{"formula": "Ni5Cu2Sb", "sg": "I4/mmm", "xc": "r²SCAN", "nearest-neighbour bond length d(Ni–Cu) [Å]": 2.45, "NN Ni–Ni separation [Å]": 2.57, "nearest-neighbour bond length d(Ni–Sb) [Å]": 2.57}
{"formula": "V4Al5", "sg": "C2/m", "xc": "r²SCAN", "NN V–V separation [Å]": 2.56, "nearest-neighbour bond length d(V–Al) [Å]": 2.62}
{"formula": "Mo2Co6P3", "sg": "Pmmn", "xc": "r²SCAN", "nearest-neighbour bond length d(Co–P) [Å]": 2.17, "nearest-neighbour bond length d(Mo–P) [Å]": 2.43}
{"formula": "TaF5", "sg": "Cc", "xc": "r2SCAN+rVV10", "nearest-neighbour bond length d(Ta–F) [Å]": 1.86}